## Sr2PdPtBi2 (Pc)
MACE-MPA-0 (machine-learned potential) results
volume: 29.3 Å³ per atom